Computed values

When pyrochlore Co₂Hg₂SF₆ is calculated with r2SCAN+U, the distance between the nearest cobalt and fluorine atoms is 2.07 Å and the distance between the nearest mercury and sulfur atoms is 2.34 Å.
When the yttrium chromium boride YCr₂B₆ [Immm] is calculated with r²SCAN, the B–B nearest-neighbor distance is 1.73 Å, the distance between the nearest chromium and boron atoms is 2.11 Å and the distance between the nearest yttrium and boron atoms is 2.79 Å.
When LiSCN [Pnma] is calculated with r2SCAN+rVV10, the distance between the nearest carbon and nitrogen atoms is 1.18 Å, the distance between the nearest carbon and sulfur atoms is 1.62 Å and the distance between the nearest lithium and nitrogen atoms is 2.05 Å.
When the zirconium nickel phosphide ZrNiP [P6̄m2] is calculated with r²SCAN, the distance between the nearest nickel and phosphorus atoms is 2.16 Å and the distance between the nearest zirconium and nickel atoms is 2.83 Å.
We ran r²SCAN on La6ZnGe2S14 [P3] and found that its distance between the nearest germanium and sulfur atoms is 2.18 Å, its distance between the nearest zinc and sulfur atoms is 2.54 Å and its distance between the nearest lanthanum and sulfur atoms is 2.85 Å.
We ran r²SCAN on ordered ZnSn₀.₅Si₀.₅As₂ [I4̄2m] and found that its distance between the nearest silicon and arsenic atoms is 2.38 Å, its distance between the nearest zinc and arsenic atoms is 2.44 Å and its distance between the nearest tin and arsenic atoms is 2.64 Å.
When EuC10 [Im-3] is calculated with r²SCAN, the C–C nearest-neighbor distance is 1.42 Å and the distance between the nearest europium and carbon atoms is 2.97 Å.
We ran r2SCAN+rVV10 on C₃H₁₂N₁₂O₂ [P1̄] and found that its distance between the nearest hydrogen and nitrogen atoms is 1.01 Å, its distance between the nearest carbon and hydrogen atoms is 1.09 Å, its distance between the nearest oxygen and nitrogen atoms is 1.25 Å, its N–N nearest-neighbor distance is 1.29 Å and its distance between the nearest carbon and nitrogen atoms is 1.33 Å.
When C₁₆H₁₆ClNO₄ [Cc] is calculated with r2SCAN+rVV10, the distance between the nearest hydrogen and nitrogen atoms is 1.02 Å, the distance between the nearest carbon and hydrogen atoms is 1.08 Å, the distance between the nearest carbon and oxygen atoms is 1.24 Å, the C–C nearest-neighbor distance is 1.39 Å and the distance between the nearest carbon and chlorine atoms is 1.74 Å.
When Rh₂CrSn intermetallic [I4/mmm] is calculated with r²SCAN, the distance between the nearest rhodium and chromium atoms is 2.73 Å and the distance between the nearest rhodium and tin atoms is 2.73 Å.
When the iron vanadium sulfide FeV₂S₄ [P1] is calculated with r²SCAN, the distance between the nearest iron and sulfur atoms is 2.29 Å and the distance between the nearest vanadium and sulfur atoms is 2.33 Å.
We ran r²SCAN on Sc₄NiRh intermetallic [C2/c] and found that its distance between the nearest scandium and nickel atoms is 2.63 Å and its distance between the nearest scandium and rhodium atoms is 2.68 Å.
When Cr₂GeVS₆ [R3] is calculated with r²SCAN, the distance between the nearest chromium and sulfur atoms is 2.39 Å, the distance between the nearest germanium and sulfur atoms is 2.40 Å and the distance between the nearest vanadium and sulfur atoms is 2.44 Å.
When CaAu3Si [P4/nmm] is calculated with r²SCAN, the distance between the nearest gold and silicon atoms is 2.34 Å and the distance between the nearest calcium and gold atoms is 3.19 Å.
When K₃VO₄·7H₂O [P2₁] is calculated with r²SCAN, the distance between the nearest oxygen and hydrogen atoms is 0.98 Å, the distance between the nearest vanadium and oxygen atoms is 1.70 Å and the distance between the nearest potassium and oxygen atoms is 2.69 Å.
We ran r²SCAN on Zr₈C₄O [P4̄m2] and found that its distance between the nearest zirconium and carbon atoms is 2.21 Å and its distance between the nearest zirconium and oxygen atoms is 2.32 Å.
When BaNb7O9 [P4/mmm] is calculated with r²SCAN, the distance between the nearest niobium and oxygen atoms is 2.09 Å and the distance between the nearest barium and oxygen atoms is 2.90 Å.
When the copper iridium oxide CuIrO₄ [Cmmm] is calculated with r²SCAN, the distance between the nearest iridium and oxygen atoms is 1.86 Å and the distance between the nearest copper and oxygen atoms is 1.94 Å.
We ran r²SCAN on the iridium oxide IrO₃ [P6₃22] and found that its distance between the nearest iridium and oxygen atoms is 1.90 Å.
We ran r2SCAN+rVV10 on KAtCl₄ [I4/mcm] and found that its distance between the nearest astatine and chlorine atoms is 2.58 Å and its distance between the nearest potassium and chlorine atoms is 3.18 Å.
When K6ZnS4 [P63mc] is calculated with r2SCAN+rVV10, the distance between the nearest zinc and sulfur atoms is 2.41 Å and the distance between the nearest potassium and sulfur atoms is 3.10 Å.
When Ni9PdPt2 [P4/mmm] is calculated with r²SCAN, the distance between the nearest nickel and platinum atoms is 2.55 Å, the Ni–Ni nearest-neighbor distance is 2.56 Å and the distance between the nearest nickel and palladium atoms is 2.56 Å.
We ran r2SCAN+U on tetragonal Mn₂Ca₃Ge₃O₁₂ garnet and found that its distance between the nearest germanium and oxygen atoms is 1.74 Å, its distance between the nearest manganese and oxygen atoms is 1.92 Å and its distance between the nearest calcium and oxygen atoms is 2.34 Å.
We ran r2SCAN+rVV10 on the thallium tin bromide TlSn₅Br₁₂ [C2/m] and found that its distance between the nearest tin and bromine atoms is 2.89 Å and its distance between the nearest thallium and bromine atoms is 3.28 Å.